C14H15BrClN3O3 (P-1)
functional: r2SCAN+rVV10
cell volume V: 729.6 Å³
number of formula units Z: 2
volume per atom: 9.860 Å³

PbTe2 (Pa-3)
functional: PBEsol
cell volume V: 444.1 Å³
number of atoms in the cell: 12

K2LiP (Cmcm)
functional: r2SCAN
cell volume V (16 atoms): 438.7 Å³

Sc2Fe2Al (Immm)
functional: MACE-MPA-0 (machine-learned potential)
cell volume V (Z = 2): 163.9 Å³

HfPdSi (Pnma)
functional: PBE
cell volume V: 195.1 Å³
number of formula units Z: 4

Nb8Re (I4/mmm)
functional: LDA
cell volume V: 305.8 Å³
number of atoms in the cell: 18

D022 TiAl3
functional: r2SCAN
cell volume V: 124.9 Å³
number of atoms in the cell: 8
volume per atom: 15.62 Å³

MnFe2Pt (I4/mmm)
functional: MACE-MPA-0 (machine-learned potential)
remark: not the ground state; doubtful: it relaxed to a cell whose proportions differ from the given one's by over 8%
cell volume V (Z = 2): 104.1 Å³

VMoC (I-4m2)
functional: PET-OMat-S (machine-learned potential)
cell volume V: 143.6 Å³
number of atoms in the cell: 12
volume per atom: 11.97 Å³

ZrNi5Zn7 (Imm2)
functional: r2SCAN
cell volume V: 339.6 Å³
number of atoms in the cell: 26
volume per atom: 13.06 Å³

NaNi2AlO6 (P1)
functional: r2SCAN+U+rVV10
cell volume V: 441.6 Å³
number of formula units Z: 4

Y2PdZnO6 (R-3)
functional: PBEsol
cell volume V (hexagonal axes): 346.8 Å³
number of atoms in the cell: 30